{"compound": "ZrVCu2Ge4", "space_group": "P4mm, tetragonal", "method": "BLYP", "cell volume [Å³]": 132.5, "number of formula units Z": 1, "volume per atom [Å³]": 16.57}
{"compound": "Gd6GaSn", "space_group": "Fm-3m, cubic", "method": "r²SCAN", "cell volume V [Å³]": 897.3, "number of atoms in the cell": 32}
{"compound": "Ca2Au", "space_group": "C2/m, monoclinic", "method": "r²SCAN", "unit cell volume (12 atoms) [Å³]": 370.9, "volume per atom [Å³]": 30.91}
{"compound": "KSrMnO3", "space_group": "Cmce, orthorhombic", "method": "PBE+U", "unit cell volume [Å³]": 807.8, "number of formula units Z": 8}
{"compound": "WSi2C3", "space_group": "P3m1, trigonal", "method": "GGA-PBEsol", "unit cell volume (12 atoms) [Å³]": 133.1, "volume per atom [Å³]": 11.09}
{"compound": "In2Sb4O8BrCl", "space_group": "I4/mmm, tetragonal", "method": "rSCAN", "volume of the unit cell [Å³]": 493.4, "number of formula units Z": 2, "volume per atom [Å³]": 15.42}
{"compound": "NaBiHf2O6", "space_group": "R3, rhombohedral", "method": "HSE", "unit cell volume (hexagonal axes) [Å³]": 404.1, "number of formula units Z": 3}
{"compound": "La2IrPt", "space_group": "Amm2", "method": "r²SCAN", "unit cell volume [Å³]": 196.6, "number of atoms in the cell": 8}